First-principles data

Compound & Space group & System & Method & Result \\
\hline
ScSbTe3 & Pnma & at 300 K & r2SCAN+rVV10 & median group speed of heat-carrying modes in the direction of best heat conduction 1.1 km/s; median lifetime of phonons carrying heat along the best-conducting direction 8.0 ps \\
ZnMn3O7 & R-3 & at 300 K & r2SCAN+U & median group speed of heat-carrying modes in the direction of best heat conduction 3.8 km/s; median lifetime of phonons carrying heat along the best-conducting direction 31 ps \\
magnesium hydroxyfluoride (Mg(OH)F) & Pnma & for T = 300 K & r2SCAN & median speed of heat-carrying phonons 3.8 km/s; median relaxation time of heat-carrying phonons 4.5 ps \\
CuCrHfS4 & Cm & at 300 K & r2SCAN & median group speed of heat-carrying modes in the direction of best heat conduction 2.0 km/s; median lifetime of phonons carrying heat along the best-conducting direction 19 ps \\
ZnTmCsSe3 & Cmcm & for T = 600 K & r2SCAN+rVV10 & median group speed of heat-carrying modes in the direction of best heat conduction 1.2 km/s; median lifetime of phonons carrying heat along the best-conducting direction 4.4 ps \\
Na2Cu3Ge4O12 & P-1 & at 600 K & r2SCAN & median group speed of heat-carrying modes in the direction of best heat conduction 1.8 km/s; median lifetime of phonons carrying heat along the best-conducting direction 1.5 ps \\
Bi2DyO4Br & P4/mmm & for T = 300 K & r2SCAN & median vg (heat carriers, lowest-κ direction) 1.5 km/s; median lifetime of the phonons responsible for heat conduction along the hardest heat-flow direction 47 ps \\
CaZnSiO4·H2O & Cc & for T = 600 K & r2SCAN & median speed of heat-carrying phonons 3.4 km/s \\
V3RbCs2F12 & P-1 & for T = 300 K & r2SCAN+U & median group speed of heat-carrying modes in the direction of best heat conduction 1.5 km/s; median lifetime of phonons carrying heat along the best-conducting direction 0.62 ps \\
Sn3TeSe8 & R-3m & for T = 600 K & r2SCAN+rVV10 & median vg (heat carriers, lowest-κ direction) 1.1 km/s; median lifetime of the phonons responsible for heat conduction along the hardest heat-flow direction 26 ps \\
Au2BaSiS4 & I222 & for T = 600 K & r2SCAN+rVV10 & median vg (heat carriers, lowest-κ direction) 0.93 km/s; median lifetime of the phonons responsible for heat conduction along the hardest heat-flow direction 7.2 ps \\
ScLa3S6 & Pnnm & for T = 300 K & r2SCAN & median vg (heat carriers, lowest-κ direction) 1.9 km/s; median lifetime of the phonons responsible for heat conduction along the hardest heat-flow direction 14 ps \\
Cs2Gd6N2Te7 & C2/m & at 600 K & r2SCAN+rVV10 & median vg (heat carriers, lowest-κ direction) 0.95 km/s; median lifetime of the phonons responsible for heat conduction along the hardest heat-flow direction 10 ps \\
alpha-europium(II) metaborate & - & for T = 300 K & r2SCAN & median speed of heat-carrying phonons 4.0 km/s; median relaxation time of heat-carrying phonons 1.6 ps \\
PbFCl-type PrOCl & P4/nmm & at 300 K & r2SCAN & median group speed of heat-carrying modes in the direction of best heat conduction 2.1 km/s; median lifetime of phonons carrying heat along the best-conducting direction 4.9 ps \\
IrPtAgO6 & P-31c & for T = 600 K & r2SCAN & median group speed of heat-carrying modes in the direction of best heat conduction 2.0 km/s; median lifetime of phonons carrying heat along the best-conducting direction 6.6 ps \\